Calculated properties

At the DFT-r2SCAN level, GaAsO4 (space group Cmmm) shows a net moment per formula unit of 0.00 μB.
According to DFT-r2SCAN, Ta₂Hf₃ScBaSb₃S₁₈ (space group P321, no. 150) has a net moment per formula unit of 0.00 μB.
At the DFT-HSE06 level, L12 CoNi₃ shows a net moment per formula unit of 4.22 μB.
At the DFT-PBE level, Zn₃CuO₄ (space group P3m1, no. 156) shows a net moment per formula unit of 0.00 μB.
According to DFT-r2SCAN, ScCu₂O₄ (space group C2/c, no. 15) has a net moment per formula unit of 0.00 μB.
According to PBEsol+SOC, FeCs₂H₄ (space group I4/mmm, no. 139) (remark: another spin order may be lower) has a net moment per formula unit of 2.00 μB.
According to r²SCAN+rVV10, Ag2HgSI2 (space group Cmc21) has a net moment per formula unit of 0.00 μB.
At the r²SCAN+rVV10 level, SiP₂N₄S (space group Pca2₁, no. 29) shows a net moment per formula unit of 0.00 μB.